Simulation summary

PET-OMAD-S (machine-learned potential) predicts that Cu₃Sb in P6₃/mmc, No. 194 has a volume of the unit cell (Z = 2) of 114.0 Å³.

r2SCAN+U gives Ti₃O₅ in Cmcm, No. 63 a volume of the unit cell (Z = 4) of 374.4 Å³.

r²SCAN predicts that TlGaTeSe in Ima2, No. 46 has a volume of the unit cell of 470.1 Å³, a number of formula units Z of 4 and a volume per atom of 29.38 Å³.

PET-OMAD-S+D3(BJ) (machine-learned potential) predicts that Cs₂SnGeBr₃Cl₃ in Pmmm, No. 47 has a volume of the unit cell of 317.7 Å³ and a number of formula units Z of 1.

MACE-MPA-0+D3(BJ) (machine-learned potential) gives AgSbS₂ in Pnma, No. 62 a volume of the unit cell (16 atoms) of 369.9 Å³.

MACE-MPA-0 (machine-learned potential) predicts that Rh2In3 in P-3m1 has a volume of the unit cell (Z = 1) of 99.62 Å³ and a volume per atom of 19.92 Å³.

r²SCAN gives Cs₃Cu₃Se₄ in Immm, No. 71 a volume of the unit cell of 1188 Å³ and a number of formula units Z of 4.

r²SCAN gives MgY₂Al₇ in P4̄m2, No. 115 a volume of the unit cell (Z = 1) of 203.7 Å³ and a volume per atom of 20.37 Å³.